Simulation summary

Task: estimate the r2SCAN result for tetragonal Sc3Sb2 in P4/nmm (remark: the magnetic order is undecided).
Answer: total spin moment per formula unit 0.52 μB

Q: What does r2SCAN give for GaCrO3 in R-3?
A: The net magnetic moment is 0.00 μB/formula unit.

Task: estimate the r2SCAN result for orthorhombic MgNi11 in Cmmm.
Answer: total spin moment 7.34 μB/formula unit

Task: estimate the r2SCAN+rVV10 result for rhombohedral Ho5O5Br3Cl2 in R-3m (remark: 4f moments left out).
Answer: net magnetic moment 0.00 μB per formula unit

Task: estimate the r2SCAN result for orthorhombic RbSi3As3 in Pmn21.
Answer: total spin moment 0.00 μB per formula unit

Q: What does r2SCANh give for YCu16In7Al8Se16S16 in P1?
A: The magnetic moment is 0.00 μB/formula unit.

Q: What does HSE06 give for orthorhombic YbHfO3 in Pnma?
A: The magnetic moment is 0.00 μB/formula unit.

Task: estimate the r2SCAN result for rhombohedral Sr6YAl(BO3)6 in R-3.
Answer: magnetic moment 0.00 μB/formula unit

Q: What does BEEF-vdW give for hexagonal Sr2Pt7Ga12 in P-6?
A: The total magnetic moment per formula unit is 0.00 μB.

Task: estimate the HSE06+D3(BJ) result for monoclinic HfVS4 in P2/m.
Answer: total magnetic moment per formula unit 1.00 μB

Q: What does r2SCAN give for tetragonal MnCo3Ga4 in P4/mmm?
A: The total magnetic moment is 2.62 μB per formula unit.

Task: estimate the LDA result for cubic CrRuIrGa in F-43m (remark: not the ground state).
Answer: total magnetization 2.03 μB per formula unit

Task: estimate the PBE result for tetragonal Cs4TiTe4 in P-421c.
Answer: magnetic moment per formula unit 0.00 μB

Q: What does r2SCAN give for orthorhombic CaCl2 in Pnnm?
A: The net moment is 0.00 μB/formula unit.

Q: What does r2SCAN+rVV10 give for orthorhombic BaZrSeS2 in Pnma?
A: The total spin moment per formula unit is 0.00 μB.

Task: estimate the r2SCAN result for tetragonal SrCo2B2 in I4/mmm.
Answer: net magnetic moment per f.u. 0.00 μB